Simulation summary

cubic VNbK2F6 (No. 225) by DFT-PBE -> magnetic moment 0.0 μ_B/atom
tetragonal Zn4HgTe5 (No. 82) by HSEsol -> magnetic moment 0.0 μ_B/atom
orthorhombic ZnRh4B3 (No. 47) by DFT-r2SCAN -> magnetic moment 0.0 μ_B/atom
rhombohedral NbSBr (No. 160) by r²SCAN+rVV10 -> magnetic moment 0.0 μ_B/atom
hexagonal Ag2Ba (No. 191) by DFT-r2SCAN -> magnetic moment 0.0 μ_B/atom
tetragonal Ni2ZrCaSb2 (No. 122) by DFT-PBE -> magnetic moment 0.0 μ_B/atom
CaReO3 (P21/m) by DFT-r2SCAN -> magnetic moment 0.0 μ_B/atom
orthorhombic Hf2HgSrO6 (No. 44) by r²SCAN+rVV10 -> magnetic moment 0.0 μ_B/atom
cubic Ac3Te4 (No. 220) by DFT-r2SCAN -> magnetic moment 0.0 μ_B/atom
trigonal CrCoO4H2 (No. 164) by r²SCAN+rVV10 -> magnetic moment 0.0 μ_B/atom
tetragonal NiFeDySi2 (No. 119) by DFT-PBEsol (remark: 4f moments left out) -> magnetic moment 0.0 μ_B/atom
cubic MgSr3P (No. 221) by DFT-r2SCAN -> magnetic moment 0.0 μ_B/atom
DyMg3 (Fm-3m) by DFT-r2SCAN (remark: 4f moments left out) -> magnetic moment 0.0 μ_B/atom
orthorhombic PdCa2 (No. 62) by DFT-PBEsol -> magnetic moment 0.0 μ_B/atom
TaCo3 (Pm-3m), on the lattice of TaIr3 by DFT-r2SCAN -> magnetic moment 0.9 μ_B/atom
tetragonal CuCa2LiSb4 (No. 115) by r²SCAN+rVV10 -> magnetic moment 0.0 μ_B/atom
orthorhombic TiS2 (No. 72) by r²SCAN+rVV10 -> magnetic moment 0.0 μ_B/atom
β-ZrSi (No. 63) by DFT-r2SCAN -> magnetic moment 0.0 μ_B/atom
tetragonal SrNaSb (No. 129) by DFT-r2SCAN -> magnetic moment 0.0 μ_B/atom
monoclinic Sc2ClF5 (No. 12) by r²SCAN+rVV10 -> magnetic moment 0.0 μ_B/atom
orthorhombic FeTiB2 (No. 31) by DFT-r2SCAN (remark: not the ground state) -> magnetic moment 0.5 μ_B/atom
rock-salt CaTe (Fm-3m) by DFT-r2SCAN -> magnetic moment 0.0 μ_B/atom
monoclinic Sn3ZnCuP5 (No. 5) by r²SCAN+rVV10 -> magnetic moment 0.0 μ_B/atom
trigonal PtNiBa2O6 (No. 164) by r²SCAN+U -> magnetic moment 0.0 μ_B/atom
monoclinic Fe2BiF3 (No. 5) by r²SCAN+U -> magnetic moment 0.0 μ_B/atom
tetragonal Fe5Li2S8 (No. 119) by DFT-r2SCAN -> magnetic moment 0.3 μ_B/atom
orthorhombic Pd9Se (No. 65) by DFT-PBE -> magnetic moment 0.1 μ_B/atom
monoclinic V2Pb3O8Cl2 (No. 13) by r²SCAN+rVV10 -> magnetic moment 0.0 μ_B/atom
Cs2AgCl (P4/mmm) by DFT-r2SCAN -> magnetic moment 0.0 μ_B/atom
delafossite LuAgO2 by DFT-r2SCAN -> magnetic moment 0.0 μ_B/atom
tetragonal TcUK2O6 (No. 127) by DFT-r2SCAN -> magnetic moment 0.0 μ_B/atom
CuTh2N3 (Immm) by r²SCAN+rVV10 -> magnetic moment 0.0 μ_B/atom